We ran GGA-PBE on CsPt₂ in Fd-3m, no. 227 and found that its cell volume is 538.3 Å³ and its number of formula units Z is 8.
We ran GGA-PBEsol on Pb2CuZnO4 in P4/mmm and found that its unit cell volume is 124.5 Å³ and its number of formula units Z is 1.
When CsAuC2 in P4/mmm is calculated with r²SCAN, the unit-cell volume is 119.0 Å³ and the number of atoms in the cell is 4.
When Pb₂AlNbO₆ in Amm2, no. 38 is calculated with GGA-PBEsol, the conventional cell volume (20 atoms) is 242.7 Å³.